First-principles data

AgTcP₄ (space group C2/m) by r2SCAN -> unit cell volume (Z = 4) 411.8 Å³
Na₂SrSiTe₄ (space group I222) by r2SCAN -> unit cell volume (Z = 2) 545.4 Å³
Ta₂VTiHfC₅ (space group Pm) by HSE06 -> unit cell volume (20 atoms) 213.2 Å³
rock-salt InN (space group Fm3̄m) by SCAN -> unit cell volume (Z = 4) 100.6 Å³, volume per atom 12.58 Å³
PbNiRhMn (space group F4̄3m) by PBE -> unit cell volume (Z = 4) 251.3 Å³
Bi₂MgSr (space group I4/mmm) by MACE-MPA-0 (machine-learned potential) -> unit cell volume 523.1 Å³, number of formula units Z 4, volume per atom 32.70 Å³
Y5Ag2Bi (space group I4/mcm) by r2SCAN+rVV10 -> unit cell volume (32 atoms) 867.2 Å³, volume per atom 27.10 Å³
PtPd₁₄Mg (space group P4/mmm) by r2SCAN -> unit cell volume 240.0 Å³, number of atoms in the cell 16, volume per atom 15.00 Å³
FeCo2Ni3Pt3 (space group C2) by r2SCAN -> unit cell volume 225.5 Å³, number of atoms in the cell 18
SiH₃F (space group P2₁/c) by r2SCAN+D3(BJ) -> unit cell volume (20 atoms) 251.9 Å³, volume per atom 12.59 Å³
MgCd₅S₄Te₂ (space group P3m1) by MACE-MPA-0 (machine-learned potential) -> unit cell volume 348.8 Å³, number of atoms in the cell 12, volume per atom 29.06 Å³
MoTa₂O₈ (space group Cmm2) by PBEsol -> unit cell volume 303.7 Å³, number of atoms in the cell 22
Ni₁₀Co₁₂GeB₆ (space group Fm3̄m) by r2SCAN -> unit cell volume 1125 Å³, number of formula units Z 4
SnGe7 (space group Pmm2) by LDA -> unit cell volume 370.8 Å³, number of formula units Z 2
BaGe (space group Cmcm) by PBE -> unit cell volume 270.4 Å³, number of formula units Z 4
Ca₅Si₃ (space group P6₃/mcm) by r2SCAN -> unit cell volume (Z = 2) 443.2 Å³
Sn₂AgTi₆ (space group P6̄2m) by HSEsol -> unit cell volume 159.1 Å³, number of formula units Z 1
RbBiO3 (space group R-3) by r2SCAN -> unit cell volume (hexagonal axes) 551.4 Å³, number of formula units Z 6, volume per atom 18.38 Å³
GaScO₃ (space group P6₃/mmc) by PBEsol -> unit cell volume 109.9 Å³, number of atoms in the cell 10, volume per atom 10.99 Å³
MoWSi₄C₆ (space group P3m1) by PBEsol -> unit cell volume 133.2 Å³, number of formula units Z 1
SnZn₂GeAsSb₃ (space group P1) by PET-OMat-S (machine-learned potential) -> unit cell volume 236.3 Å³, number of atoms in the cell 8
MoHf₂S₃Te₃ (space group Cm) by vdW-DF -> unit cell volume (18 atoms) 482.9 Å³
MgBe3O4 (space group Cm) by r2SCAN -> unit cell volume 129.3 Å³, number of formula units Z 2, volume per atom 8.084 Å³
Sc8WIn23 (space group P4/mmm) by r2SCAN -> unit cell volume (32 atoms) 710.1 Å³